Calculated properties

Task: estimate the r²SCAN+rVV10 result for Si₂CN₄(100) [Aea2] on top of magnesium fluoride (100) [P4₂/mnm].
Answer: work of separation 1.28 J/m^2, shortest distance across the interface 1.63 Å and interfacial dipole energy -0.231 eV